Calculated properties

B2PAs in Pmc21; DFT-PBEsol; lowest optical-branch frequency at the BZ center (negative for an imaginary mode): 137.3 cm^-1
rhombohedral Ba3O8Sb2 in R-3m, (0001)-plane biaxial strain: +2.4%; DFT (r2SCAN); lowest optical-branch frequency at the BZ center (negative for an imaginary mode): -49.44 cm^-1
tetragonal HfN2Zn in I-42d, (001)-plane biaxial strain: +2.4%; DFT-PBEsol; lowest optical-branch frequency at the BZ center (negative for an imaginary mode): 138.8 cm^-1; mean clamped-ion dielectric constant: 6.888; directionally averaged long-wavelength refractive index: 2.624; Δn (ne − no): 0.000
orthorhombic ordered Cd0.25Mg0.75S0.75Se0.25 in Pmm2; SevenNet-l3i5+D3(BJ) (machine-learned potential); lowest optical-branch frequency at the BZ center (negative for an imaginary mode): 48.70 cm^-1